DFT results

compound, space group, method, cell volume V [Å³], number of formula units Z
GaIn4AsN4, Cm, PBEsol, 330.2, 2